{"compound": "Ba4Sr2Lu3Bi3O18", "space_group": "Cm", "method": "r2SCAN meta-GGA", "net moment [μB/formula unit]": 0.00}